Simulation summary

We ran r²SCAN + SOC on p-type conduction in hexagonal SrGaAsO (space group P63mc) and found that its thermopower at 900 K for a doping level of 1e+18 cm⁻³ is 620 μV K⁻¹, its thermopower at 900 K for a doping level of 1e+19 cm⁻³ is 424 μV K⁻¹, its thermopower at 900 K for a doping level of 1e+20 cm⁻³ is 245 μV K⁻¹ and its thermopower at 900 K for a doping level of 1e+21 cm⁻³ is 102 μV K⁻¹.